| compound | space group | method | result |
|---|---|---|---|
| AsO<sub>4</sub>P | Pnma, orthorhombic | rev-vdW-DF2 | cell volume (24 atoms) 300.6 Å³ |
| half-Heusler hafnium nickel tin | - | r²SCAN | unit cell volume 223.5 Å³; number of atoms in the cell 12; volume per atom 18.63 Å³ |
| CrNO<sub>5</sub>Ta<sub>2</sub> | P2<sub>1</sub>, monoclinic | r²SCAN+U | unit cell volume (Z = 2) 202.5 Å³ |
| magnesium cyanamide | I-42d, tetragonal | HSE06 | volume of the unit cell 449.7 Å³; number of atoms in the cell 32 |